First-principles data

Q: What does r2SCAN meta-GGA give for KGa (Pnma)?
A: The reflectance (450 nm) is 42 %, the reflectance (550 nm) is 42 %, the reflectance (633 nm) is 34 % and the reflectance (650 nm) is 32 %.

Q: What does HISS give for C2H6S2 (P2_12_12_1) (under +1.5% shear between [100] and [010])?
A: The computed smallest direct gap is 6.079 eV and the hole mass (harmonic mean over directions) is 3.270 m_e.

Task: estimate the r2SCAN meta-GGA result for Al1 Pt2 Zr1 (Pnma).
Answer: field gradient Vzz (Zr) -6.44 ×10²¹ V/m², field gradient's asymmetry (Zr) 0.21, quadrupole coupling size (Zr) 27.4 MHz, highest NQR line (Zr) 8.15 MHz, field gradient Vzz (Al) 1.43 ×10²¹ V/m² and field gradient's asymmetry (Al) 0.44

Task: estimate the CHGNet 0.3.0 (machine-learned potential) result for ordered Hf0.25Zr0.25Ti1.5Mn (I4/mmm) (under an applied pressure of 15 GPa).
Answer: volume 14.2 Å³ per atom

Q: What does HSE06 hybrid DFT give for Rb2TiCl4Br2 (I4/mmm)?
A: The computed band gap is 3.00 eV.

Task: estimate the HSE06+SOC result for holes in O4 Rb4 Sn1 (P-1) (remark: The holes are so heavy that they may hop rather than move in bands, which the calculation assumes).
Answer: highest power factor over relaxation time (300 K) 4.9 ×10¹⁰ W/(m K² s)

Q: What does r2SCAN meta-GGA give for Ga6 Hf3 V2 (Pmmn)?
A: The states at the Fermi level per eV per atom of its element (Hf 5d) is 0.60, the states at the Fermi level per eV per atom of its element (V 3d) is 0.74, the states at the Fermi level per eV per atom of its element (Ga 4s) is 0.017 and the states at the Fermi level per eV per atom of its element (Ga 4p) is 0.16.

Q: What does r2SCAN meta-GGA give for SrOsO3 (Pnma) (remark: metallic, and in good metals electrons carry most of the heat)?
A: The bulk over shear modulus is 2.71, the longitudinal sound speed is 5.83 km/s, the transverse sound speed is 2.90 km/s, the mean sound speed is 3.25 km/s, the Debye temperature is 419 K and the minimum lattice thermal conductivity is 1.2 W/(m K).

Task: estimate the r2SCAN+rVV10 result for calcium metaborate (001) on barium stannate (110).
Answer: work of separation 0.941 J/m², shortest distance across 1.46 Å and interface dipole 0.0650 eV

Q: What does r2SCAN+U give for Np1 O9 Rb2 Si3 (P6_3/m)?
A: The energy above hull is 0.0 meV/atom and the density is 4.44 g/cm³.

Task: estimate the r2SCAN meta-GGA result for C1 Ga6 Hf10 (P-31m) (remark: metallic, and in good metals electrons carry most of the heat).
Answer: bulk over shear modulus 1.62, longitudinal sound speed 4.56 km/s, transverse sound speed 2.66 km/s, mean sound speed 2.95 km/s, Debye temperature 332 K and minimum lattice thermal conductivity 0.79 W/(m K)

Task: estimate the r2SCAN+rVV10 result for C12H12F6N4Si (P-1).
Answer: hole mass (at 10° from b) 3.3 m_e, hole mass (at 13° from the normal to the bc plane) 16 m_e and hole mass (at 9° from the normal to the ab plane) 36 m_e